compound, space group, theory, remark, result
Al2Co3PtRh2, Pmmm, hybrid DFT (HSE06), another spin order may be lower, total spin moment 6.98 μB per formula unit
zirconium pyrophosphate, Pnnm, hybrid DFT (HSE06), -, net magnetic moment 0.00 μB per formula unit
Ag2Ba2Sn, C2/c, r²SCAN+rVV10, -, net moment 0.00 μB/formula unit
Au2CuV, I-4m2, vdW-DF-cx, not the ground state, total magnetic moment 2.32 μB/formula unit
InIrSn, F-43m, DFT (r2SCAN), -, magnetic moment 0.00 μB per formula unit
GeNdTi, P4/nmm, DFT (r2SCAN), -, magnetic moment per formula unit 5.10 μB
Cd2La3Sr, P4/mmm, DFT (r2SCAN), -, magnetic moment 0.00 μB per formula unit
zirconium oxysulfide, P3m1, HSE06+D3, -, net moment per formula unit 0.00 μB
Sn3NbTe5, Cm, r²SCAN+rVV10, -, net magnetic moment 0.00 μB per formula unit
Mg4RhAu6Ga6, Im-3m, DFT-PBEsol, -, total spin moment 0.00 μB per formula unit
EuAu2, P6/mmm, DFT-PBE, -, total magnetic moment 7.0 μB per formula unit
Co3PdSe8, C2/m, r²SCAN+rVV10, -, net moment 0.00 μB/formula unit
Ge6Mn6Zr, Immm, DFT (r2SCAN), -, total magnetization per formula unit 13.62 μ_B
C6Ga2Zr9, C2/m, DFT (r2SCAN), -, total magnetic moment 0.00 μB per formula unit
paramontroseite vanadium dioxide, -, PBEsol+SOC, -, net magnetic moment 1.00 μB/formula unit
Rh2BiSb, P-6m2, DFT (r2SCAN), -, total spin moment 0.00 μB/formula unit
Ca2Ga2Te, R-3m, DFT (r2SCAN), -, total spin moment 0.00 μB per formula unit
O48Pb15TeZr16, Cm, hybrid DFT (HSE06), -, net moment 0.00 μB/formula unit
Be2O7Sb2, P-1, DFT (r2SCAN), -, total magnetic moment 0.00 μB per formula unit
Dy3In3Pd2, P-62m, r²SCAN+rVV10, 4f moments left out, magnetic moment 0.00 μB/formula unit
NTa3, P6322, DFT (r2SCAN), -, total magnetic moment per formula unit 0.00 μB
B3Br2Li2N3, P321, rev-vdW-DF2, -, magnetic moment 0.00 μB per formula unit
F6PbZn, R-3, r²SCAN+rVV10, -, total spin moment 0.00 μB per formula unit
DyMnSi, Pnma, DFT (r2SCAN), 4f moments left out, total spin moment per formula unit 0.00 μB